DFT results

- Cu2 Ge1 Te4 Zn1 (Aem2, #39): SevenNet-l3i5 (machine-learned potential) transverse speed of sound in a polycrystal 1.643 km/s, elastic Debye temperature 180.5 K
- CoPdNi2N (P4/mmm): DFT-PBEsol transverse speed of sound in a polycrystal 3.106 km/s, elastic Debye temperature 473.4 K
- HfZrAu4Cu2Zn4 (C2/m): DFT-PBEsol transverse speed of sound in a polycrystal 1.379 km/s, elastic Debye temperature 185.1 K
- Cd3 Mg1 Se4 (Cm, #8): PET-OMAD-S (machine-learned potential) transverse speed of sound in a polycrystal 1.610 km/s, elastic Debye temperature 178.9 K
- Pb1 S4 Sn2 Zn1 (Cm, #8): DFT-PBEsol transverse speed of sound in a polycrystal 1.814 km/s, elastic Debye temperature 208.6 K
- Al4 Nb3 Ta1 V4 (Pmm2, #25): SevenNet-0 (machine-learned potential) (remark: doubtful: it relaxed to a cell whose proportions differ from the given one's by over 8%) transverse speed of sound in a polycrystal 2.751 km/s, elastic Debye temperature 366.3 K
- As5 Ga1 In4 (Imm2, #44): PET-OMat-S (machine-learned potential) transverse speed of sound in a polycrystal 2.264 km/s, elastic Debye temperature 245.9 K